Compound & Space group & Method & Remark & Result \\
\hline
tetragonal Co$_2$HfIn & P4/mmm, no. 123 & r2SCAN & - & energy above hull 92 meV/atom; cohesive energy 4.76 eV/atom; states at Fermi level 0.45 per eV per atom; unenhanced Sommerfeld coefficient 4.28 mJ/(mol K²); density 10.89 g/cm³; formation energy with spin-orbit coupling -0.215 eV/atom \\
Sr2Zn17 & R-3m & r2SCAN & - & energy above hull 42 meV/atom; cohesive energy 1.70 eV/atom; states at Fermi level 0.32 per eV per atom; unenhanced Sommerfeld coefficient 14.1 mJ/(mol K²); density 6.81 g/cm³ \\
tetragonal V$_2$Ru$_5$AlB$_2$ & P4/mbm, no. 127 & r2SCAN & - & energy above hull 75 meV/atom; cohesive energy 6.16 eV/atom; states at Fermi level 0.46 per eV per atom; unenhanced Sommerfeld coefficient 10.9 mJ/(mol K²); density 9.04 g/cm³ \\
tetragonal Er$_2$Pd$_2$Pb & P4/mbm, no. 127 & r2SCAN & 4f levels left out & energy above hull 0.0 meV/atom; states at Fermi level 0.53 per eV per atom; unenhanced Sommerfeld coefficient 6.20 mJ/(mol K²); density 11.56 g/cm³; formation energy with spin-orbit coupling -0.921 eV/atom \\
Y6Ni2S & P21/c & r2SCAN & - & energy above hull 48 meV/atom; cohesive energy 4.75 eV/atom; states at Fermi level 0.86 per eV per atom; unenhanced Sommerfeld coefficient 18.27 mJ/(mol K²); density 4.97 g/cm³ \\
triclinic Pd$_3$AuGa & P$\bar{1}$, no. 2 & r2SCAN & - & energy above hull 43 meV/atom; cohesive energy 4.10 eV/atom; states at Fermi level 0.39 per eV per atom; unenhanced Sommerfeld coefficient 4.65 mJ/(mol K²); density 12.64 g/cm³; formation energy with spin-orbit coupling -0.389 eV/atom \\
rhombohedral Sc$_4$RhPt$_2$Ag & R$\bar{3}$m, no. 166 & r2SCAN & - & energy above hull 11 meV/atom; cohesive energy 5.48 eV/atom; states at Fermi level 0.49 per eV per atom; unenhanced Sommerfeld coefficient 9.20 mJ/(mol K²); density 9.07 g/cm³; formation energy with spin-orbit coupling -1.000 eV/atom \\
rhombohedral La$_8$SiAs$_3$Te$_4$ & R$\bar{3}$m, no. 166 & r2SCAN+rVV10 & - & energy above hull 0.0 meV/atom; cohesive energy 5.40 eV/atom; states at Fermi level 0.42 per eV per atom; unenhanced Sommerfeld coefficient 15.7 mJ/(mol K²); density 6.14 g/cm³; formation energy with spin-orbit coupling -1.781 eV/atom \\
orthorhombic HfMn$_2$Al$_{10}$ & Cmcm, no. 63 & r2SCAN & - & energy above hull 60 meV/atom; cohesive energy 3.97 eV/atom; states at Fermi level 0.48 per eV per atom; unenhanced Sommerfeld coefficient 14.6 mJ/(mol K²); density 4.65 g/cm³; formation energy with spin-orbit coupling -0.217 eV/atom \\
cubic Sc$_{12}$Pt$_6$In & Im$\bar{3}$, no. 204 & r2SCAN & - & energy above hull 139 meV/atom; cohesive energy 5.36 eV/atom; states at Fermi level 0.74 per eV per atom; unenhanced Sommerfeld coefficient 33.2 mJ/(mol K²); density 7.50 g/cm³; formation energy with spin-orbit coupling -0.882 eV/atom \\
BaSnBi & Immm & r2SCAN+rVV10 & - & energy above hull 83 meV/atom; cohesive energy 3.43 eV/atom; states at Fermi level 0.40 per eV per atom; unenhanced Sommerfeld coefficient 2.85 mJ/(mol K²); density 6.82 g/cm³; formation energy with spin-orbit coupling -0.691 eV/atom \\
tetragonal Pd$_7$SnSe$_2$ & I4/mmm, no. 139 & r2SCAN & - & energy above hull 83 meV/atom; cohesive energy 3.99 eV/atom; states at Fermi level 0.60 per eV per atom; unenhanced Sommerfeld coefficient 14.2 mJ/(mol K²); density 9.97 g/cm³; formation energy with spin-orbit coupling -0.281 eV/atom \\
monoclinic CoInNbS$_3$ & P2$_1$/m, no. 11 & r2SCAN & - & energy above hull 114 meV/atom; cohesive energy 4.53 eV/atom; states at Fermi level 0.11 per eV per atom; unenhanced Sommerfeld coefficient 1.62 mJ/(mol K²); density 4.92 g/cm³ \\
cubic Y$_4$Rh$_7$Ga$_6$ & Im$\bar{3}$m, no. 229 & r2SCAN & - & energy above hull 24 meV/atom; cohesive energy 5.10 eV/atom; states at Fermi level 0.55 per eV per atom; unenhanced Sommerfeld coefficient 21.9 mJ/(mol K²); density 8.45 g/cm³ \\
rhombohedral CdGa$_4$Bi$_4$S & R3m, no. 160 & r2SCAN+rVV10 & - & energy above hull 23 meV/atom; cohesive energy 2.81 eV/atom; states at Fermi level 0.018 per eV per atom; unenhanced Sommerfeld coefficient 0.4 mJ/(mol K²); density 6.92 g/cm³; formation energy with spin-orbit coupling -0.113 eV/atom \\
orthorhombic Fr$_2$CuCrS$_4$ & Fddd, no. 70 & r2SCAN+rVV10 & - & energy above hull 1 meV/atom; states at Fermi level 0.49 per eV per atom; unenhanced Sommerfeld coefficient 9.28 mJ/(mol K²); density 4.91 g/cm³; formation energy with spin-orbit coupling -0.986 eV/atom \\